DFT results

compound, symmetry, method, unit cell volume [Å³], number of formula units Z, volume per atom [Å³]
InAgO, "Cmme, No. 67", LDA, 205.0, 4, 17.09